DFT results

BEEF-vdW predicts that RuTiC (#31) has a volume of the unit cell (6 atoms) of 72.23 Å³.

rev-vdW-DF2 predicts that LuInO3 (Cmc21) has a volume of the unit cell (20 atoms) of 270.5 Å³.

HISS predicts that ordered CuIn0.5Al0.5S2 (#82) has a volume of the unit cell (16 atoms) of 317.8 Å³.

r2SCAN predicts that lanthanum titanium trioxide (LaTiO3) (#156) has a volume of the unit cell of 66.26 Å³ and a number of formula units Z of 1.

r2SCAN predicts that In4AuCu (#97) has a volume of the unit cell (12 atoms) of 250.9 Å³.

r2SCAN gives ordered TiWGe0.5Si0.5 (#99) a volume of the unit cell of 95.13 Å³ and a number of atoms in the cell of 6.

HSE06+D3 gives Pt2Sn3S7Se3 (#156) a volume of the unit cell of 334.8 Å³ and a number of formula units Z of 1.

r2SCAN+rVV10 gives Be2NF (#115) a volume of the unit cell of 31.16 Å³, a number of formula units Z of 1 and a volume per atom of 7.790 Å³.

PET-OMat-S (machine-learned potential) predicts that SnSi (#44) has a volume of the unit cell of 444.4 Å³ and a number of formula units Z of 8.

r2SCAN-L gives Hf4RhCu (Cmmm) a volume of the unit cell of 224.0 Å³ and a number of formula units Z of 2.

r2SCAN+SOC predicts that MgSn4Se5 (R-3m) has a volume of the unit cell (hexagonal axes) of 782.4 Å³ and a number of formula units Z of 3.

r2SCAN gives MgRbSb (#129) a volume of the unit cell (Z = 2) of 204.9 Å³.

HSE06 predicts that NiMoGe (#187) has a volume of the unit cell (3 atoms) of 39.76 Å³.

PBEsol predicts that IrCu3 (#221) has a volume of the unit cell of 48.46 Å³, a number of formula units Z of 1 and a volume per atom of 12.11 Å³.

PET-MAD-S 1.6 (machine-learned potential) predicts that Cd4Te3S (P-43m) has a volume of the unit cell of 260.7 Å³, a number of atoms in the cell of 8 and a volume per atom of 32.59 Å³.

PBEsol predicts that Al3Ni2Ta (#123) has a volume of the unit cell (6 atoms) of 79.32 Å³.

PBEsol gives MgHgSe2 (#156) a volume of the unit cell of 441.8 Å³ and a number of formula units Z of 4.

PET-OMAD-S (machine-learned potential) predicts that Ti3HfSi4 (#47) has a volume of the unit cell of 119.5 Å³, a number of formula units Z of 1 and a volume per atom of 14.93 Å³.

PET-OMAD-S (machine-learned potential) gives ordered CuIn0.5Al0.5S0.5Se1.5 (#1) a volume of the unit cell (8 atoms) of 174.2 Å³.

r2SCAN+D3(BJ) predicts that HfCl4 (P2/c) has a volume of the unit cell of 268.3 Å³ and a number of atoms in the cell of 10.

r2SCAN predicts that LiSmS2 (R-3m) has a volume of the unit cell (hexagonal axes) of 257.6 Å³, a number of atoms in the cell of 12 and a volume per atom of 21.47 Å³.

rigid-ion Morse (force field) predicts that α-quartz SiO2 (P3221) has a volume of the unit cell of 114.1 Å³, a number of formula units Z of 3 and a volume per atom of 12.68 Å³.

HSE06 gives MgLi2GeSe2S2 (#5) a volume of the unit cell (Z = 2) of 361.0 Å³ and a volume per atom of 22.56 Å³.

r2SCAN gives Lu4Te5 (#194) a volume of the unit cell of 561.4 Å³, a number of formula units Z of 2 and a volume per atom of 31.19 Å³.

rVV10 gives GeSb2Se4 (R-3m) a volume of the unit cell (hexagonal axes, 21 atoms) of 546.2 Å³.

r2SCAN+rVV10 predicts that In2CaP2 (#194) has a volume of the unit cell (Z = 2) of 245.0 Å³.

PBEsol predicts that NbTiN2 (R3m) has a volume of the unit cell (hexagonal axes, Z = 3) of 149.3 Å³.

optB86b-vdW gives BiAlO3 (Pnma) a volume of the unit cell of 219.0 Å³ and a number of atoms in the cell of 20.

PET-OMat-S+D3(BJ) (machine-learned potential) gives GaIn3Se3S (#156) a volume of the unit cell of 219.4 Å³, a number of formula units Z of 1 and a volume per atom of 27.42 Å³.

PBEsol predicts that InScFr2I6 (#225) has a volume of the unit cell (Z = 4) of 1802 Å³.

optPBE-vdW predicts that AuKGe2 (#123) has a volume of the unit cell (4 atoms) of 175.8 Å³ and a volume per atom of 43.95 Å³.

PBEsol gives RhTiP (#62) a volume of the unit cell (Z = 4) of 161.2 Å³ and a volume per atom of 13.43 Å³.